Boltzmann transport at a constant relaxation time (r²SCAN's bands fitted to HSE06's, with spin-orbit coupling) gives Y2SiCl2 [P-3m1] a maximum n-type power factor at 600 K (τ = 10 fs) of 39.8 μW/(cm K²), a doping-optimised n-type power factor along the most favourable axis at 600 K for a 10 fs scattering time of 58.3 μW/(cm K²), a p-type PF_max (600 K, τ = 10 fs) of 25.4 μW/(cm K²), a maximum p-type power factor along the best axis at 600 K (τ = 10 fs) of 38.1 μW/(cm K²), a Seebeck coefficient α (no doping, 600 K) of -200 μV/K and an electron conductivity effective mass m*_c (n = 10²⁰ cm⁻³, T = 600 K) of 0.34 m₀.